Computed values

compound; space group; case; functional; remark; volume per atom [Å³ per atom]
Cs4OI2; I4/mmm; -; PET-OMAD-S (machine-learned potential); -; 44.8
InAl3PSb3; Pmm2, orthorhombic; -; DFT-PBEsol; -; 27.9
Rb7Mn2I11; P1, triclinic; -; r2SCAN+U+rVV10; -; 44.4
KLaCdF6; P-6; -; DFT-PBEsol; -; 13.9
AcSbBr6; C2/m; -; r2SCAN+rVV10; -; 36.4
CsO2Cl; C2/c; -; DFT-PBEsol; doubtful; 27.1
C36H30O6; P-1; -; r2SCAN+rVV10; -; 9.7
Hf2TiPd2Al5; P4/mbm, tetragonal; -; DFT-r2SCAN; -; 16.8
Y2CuGe2O8; Cm, monoclinic; -; DFT-r2SCAN; -; 11.9
Sc5PTe4; Immm, orthorhombic; -; DFT-PBEsol; -; 23.1
Co5GaC2; Immm; -; DFT-r2SCAN; doubtful: it relaxed to a cell whose proportions differ from the given one's by over 8%; 9.5
K2ThCu2S4; C2/m, monoclinic; under 3 GPa; DFT-HSE06; -; 22.0
platinum sesquisulfide; R-3m, rhombohedral; -; optB86b-vdW; -; 17.9
eight-layer shifted hexagonal perovskite Ba8CoNb6O24; -; -; r2SCAN+U; -; 14.2
Rb3Zn2F8; R-3m; -; DFT-r2SCAN; -; 17.8
Cs2NpBr6; Fm-3m, cubic; -; r2SCAN+U; -; 39.0